Computed values

According to r2SCAN+rVV10 on a learned potential's paths, Cd migration by the interstitial mechanism in wurtzite CdSe (P63mc) (charge: 2, path: the easiest that leads in all three directions) has an activation energy for migration in all three dimensions of 0.38 eV.
According to r2SCAN+rVV10 on a learned potential's paths, interstitial Se (Seᵢ) diffusion in ordered Cd₀.₅Zn₀.₅Se (R3m) (path: the easiest that leads in all three directions) has an activation energy for migration in all three dimensions of 0.80 eV.
According to r2SCAN on a learned potential's paths, migration of the B vacancy in FeB (Cmcm) (path: the easiest that leads in all three directions) has an activation energy for migration in all three dimensions of 3.20 eV.